Ag2ZrTeO6 in R-3
functional: r²SCAN
F_vib including zero-point energy at 50 K: 58 meV atom⁻¹
F_vib including zero-point energy at 100 K: 55 meV atom⁻¹
F_vib including zero-point energy at 200 K: 43 meV atom⁻¹
F_vib including zero-point energy at 298 K: 22 meV atom⁻¹
F_vib including zero-point energy at 600 K: -79 meV atom⁻¹
F_vib including zero-point energy at 1000 K: -270 meV atom⁻¹

BaNb4O6 in P4/mmm, tetragonal
functional: r²SCAN
F_vib including zero-point energy at 50 K: 59 meV atom⁻¹
F_vib including zero-point energy at 100 K: 58 meV atom⁻¹
F_vib including zero-point energy at 200 K: 48 meV atom⁻¹
F_vib including zero-point energy at 298 K: 31 meV atom⁻¹
F_vib including zero-point energy at 600 K: -60 meV atom⁻¹
F_vib including zero-point energy at 1000 K: -237 meV atom⁻¹

Rb3Mn2Br2Cl5 in I4/mmm, tetragonal
functional: r2SCAN+U+rVV10
F_vib including zero-point energy at 50 K: 20 meV atom⁻¹
F_vib including zero-point energy at 100 K: 13 meV atom⁻¹
F_vib including zero-point energy at 200 K: -14 meV atom⁻¹
F_vib including zero-point energy at 298 K: -54 meV atom⁻¹
F_vib including zero-point energy at 600 K: -219 meV atom⁻¹
F_vib including zero-point energy at 1000 K: -498 meV atom⁻¹

zirconium tin carbide MAX phase
functional: r²SCAN
F_vib including zero-point energy at 50 K: 47 meV atom⁻¹
F_vib including zero-point energy at 100 K: 44 meV atom⁻¹
F_vib including zero-point energy at 200 K: 30 meV atom⁻¹
F_vib including zero-point energy at 298 K: 6 meV atom⁻¹
F_vib including zero-point energy at 600 K: -106 meV atom⁻¹
F_vib including zero-point energy at 1000 K: -312 meV atom⁻¹

Mn2AlSi in I4/mmm, tetragonal
functional: r²SCAN
F_vib including zero-point energy at 50 K: 46 meV atom⁻¹
F_vib including zero-point energy at 100 K: 44 meV atom⁻¹
F_vib including zero-point energy at 200 K: 33 meV atom⁻¹
F_vib including zero-point energy at 298 K: 13 meV atom⁻¹
F_vib including zero-point energy at 600 K: -89 meV atom⁻¹
F_vib including zero-point energy at 1000 K: -283 meV atom⁻¹

Cs7Cd3Br13 in I4/mcm, tetragonal
functional: r2SCAN+rVV10
F_vib including zero-point energy at 50 K: 11 meV atom⁻¹
F_vib including zero-point energy at 100 K: -1 meV atom⁻¹
F_vib including zero-point energy at 200 K: -40 meV atom⁻¹
F_vib including zero-point energy at 298 K: -91 meV atom⁻¹
F_vib including zero-point energy at 600 K: -292 meV atom⁻¹
F_vib including zero-point energy at 1000 K: -618 meV atom⁻¹

Sr3Te2S in P-3m1
functional: r2SCAN+rVV10
F_vib including zero-point energy at 50 K: 21 meV atom⁻¹
F_vib including zero-point energy at 100 K: 15 meV atom⁻¹
F_vib including zero-point energy at 200 K: -11 meV atom⁻¹
F_vib including zero-point energy at 298 K: -49 meV atom⁻¹
F_vib including zero-point energy at 600 K: -209 meV atom⁻¹
F_vib including zero-point energy at 1000 K: -481 meV atom⁻¹

Rb3MnCl5 in I4/mcm, tetragonal
functional: r2SCAN+U+rVV10
F_vib including zero-point energy at 50 K: 20 meV atom⁻¹
F_vib including zero-point energy at 100 K: 12 meV atom⁻¹
F_vib including zero-point energy at 200 K: -17 meV atom⁻¹
F_vib including zero-point energy at 298 K: -58 meV atom⁻¹
F_vib including zero-point energy at 600 K: -228 meV atom⁻¹
F_vib including zero-point energy at 1000 K: -513 meV atom⁻¹

NaPr2OsO6 in P21/c, monoclinic
functional: r²SCAN
F_vib including zero-point energy at 50 K: 59 meV atom⁻¹
F_vib including zero-point energy at 100 K: 57 meV atom⁻¹
F_vib including zero-point energy at 200 K: 47 meV atom⁻¹
F_vib including zero-point energy at 298 K: 28 meV atom⁻¹
F_vib including zero-point energy at 600 K: -67 meV atom⁻¹
F_vib including zero-point energy at 1000 K: -249 meV atom⁻¹

Sr2MnHfS5 in Cmc21, orthorhombic
functional: r²SCAN
F_vib including zero-point energy at 50 K: 33 meV atom⁻¹
F_vib including zero-point energy at 100 K: 29 meV atom⁻¹
F_vib including zero-point energy at 200 K: 11 meV atom⁻¹
F_vib including zero-point energy at 298 K: -18 meV atom⁻¹
F_vib including zero-point energy at 600 K: -150 meV atom⁻¹
F_vib including zero-point energy at 1000 K: -384 meV atom⁻¹

TeS in P1, triclinic
functional: r2SCAN+rVV10
F_vib including zero-point energy at 50 K: 27 meV atom⁻¹
F_vib including zero-point energy at 100 K: 21 meV atom⁻¹
F_vib including zero-point energy at 200 K: -4 meV atom⁻¹
F_vib including zero-point energy at 298 K: -40 meV atom⁻¹
F_vib including zero-point energy at 600 K: -193 meV atom⁻¹
F_vib including zero-point energy at 1000 K: -455 meV atom⁻¹

Zn2SnS4 in I-42m
functional: r²SCAN
F_vib including zero-point energy at 50 K: 38 meV atom⁻¹
F_vib including zero-point energy at 100 K: 35 meV atom⁻¹
F_vib including zero-point energy at 200 K: 18 meV atom⁻¹
F_vib including zero-point energy at 298 K: -9 meV atom⁻¹
F_vib including zero-point energy at 600 K: -132 meV atom⁻¹
F_vib including zero-point energy at 1000 K: -355 meV atom⁻¹

Ti2Si in I4/mcm, tetragonal
functional: r²SCAN
F_vib including zero-point energy at 50 K: 50 meV atom⁻¹
F_vib including zero-point energy at 100 K: 49 meV atom⁻¹
F_vib including zero-point energy at 200 K: 40 meV atom⁻¹
F_vib including zero-point energy at 298 K: 22 meV atom⁻¹
F_vib including zero-point energy at 600 K: -74 meV atom⁻¹
F_vib including zero-point energy at 1000 K: -258 meV atom⁻¹

SrGe(BO3)2 in R-3, rhombohedral
functional: r²SCAN
F_vib including zero-point energy at 50 K: 100 meV atom⁻¹
F_vib including zero-point energy at 100 K: 99 meV atom⁻¹
F_vib including zero-point energy at 200 K: 93 meV atom⁻¹
F_vib including zero-point energy at 298 K: 80 meV atom⁻¹
F_vib including zero-point energy at 600 K: 13 meV atom⁻¹
F_vib including zero-point energy at 1000 K: -127 meV atom⁻¹

MgNiPdO4 in Imma
functional: r2SCAN+U
F_vib including zero-point energy at 50 K: 72 meV atom⁻¹
F_vib including zero-point energy at 100 K: 71 meV atom⁻¹
F_vib including zero-point energy at 200 K: 65 meV atom⁻¹
F_vib including zero-point energy at 298 K: 52 meV atom⁻¹
F_vib including zero-point energy at 600 K: -23 meV atom⁻¹
F_vib including zero-point energy at 1000 K: -177 meV atom⁻¹

Mn5O9F in P1, triclinic
functional: r2SCAN+U+rVV10
F_vib including zero-point energy at 50 K: 79 meV atom⁻¹
F_vib including zero-point energy at 100 K: 78 meV atom⁻¹
F_vib including zero-point energy at 200 K: 72 meV atom⁻¹
F_vib including zero-point energy at 298 K: 61 meV atom⁻¹
F_vib including zero-point energy at 600 K: -9 meV atom⁻¹
F_vib including zero-point energy at 1000 K: -154 meV atom⁻¹